Simulation summary

1. Na3CoPd3O8 (space group C2/m): r²SCAN+U volume per atom 11.6 Å³/atom
2. Nb3BAs (space group No. 63): r2SCAN volume per atom 15.2 Å³/atom